DFT results

Within r²SCAN with HSE06 band edges, a Na vacancy in AuI4NaO12 (space group P1) is found to have a ZPL of the conduction-band-to-defect transition (initial charge state 0) of 2.52 eV, a lattice relaxation energy for electron capture by the 0 charge state of 1.15 eV, a mean phonon energy E_ph for capture of an electron by the 0 charge state of 41 meV, a lower bound to the Huang-Rhys S factor for electron capture at a centre in charge state 0 of 27.9, a classical NMP barrier (e⁻ capture, initial charge state 0) of 0.41 eV and a peak emission energy E_em for electron capture at charge 0 (if radiative) of 1.37 eV. Within r²SCAN+rVV10 with HSE06 band edges, Ga at the Ge position in Ge4S3Se (space group P-1) (site multiplicity 2, Wyckoff letter i, coordinates 0.38, 0.25, 0.88) is found to have a ZPL of the conduction-band-to-defect transition (initial charge state 0) of 1.08 eV.